DFT results

According to AFQMC, monoclinic ZnAl2SnN4 (space group Pm, No. 6) has a cohesive energy per atom of 4.727 eV per atom.